Simulation summary

## Mo2SiGe3 (C2)
PBEsol results
softest optical mode frequency at q = 0 (negative if unstable): 105.8 cm⁻¹

## tetragonal Ca2SiB2O7 (#113), Si-site vacancy (V_Si)
r²SCAN with HSE06 band edges results
remark: further charges may be stable
(2+/+) CTL above the VBM: 1.29 eV
(2+/+) CTL below the CBM: 6.43 eV
(+/0) CTL above the VBM: 1.93 eV
(+/0) CTL below the CBM: 5.79 eV
(0/−) CTL above the VBM: 2.43 eV
(0/−) CTL below the CBM: 5.29 eV

## orthorhombic potassium cadmium chloride KCdCl3 (#62)
r²SCAN+rVV10 results
modulus of elasticity in shear: 13.1 GPa
tensile modulus: 33.9 GPa
Poisson's ratio: 0.29
density: 3.42 g/cm^3
K: 27.0 GPa
universal elastic anisotropy index: 0.61
measured: density = 3.33 g/cm³ (E24)

## TiSi2(001) [Fddd] on top of CaMg2As2(10-11) [P-3m1]
r²SCAN+rVV10 with HSE06 band edges results
remark: this method failed a lab check: a barrier's change between two metals on one substrate
electron Schottky barrier: 0.785 eV
hole Schottky barrier: 1.06 eV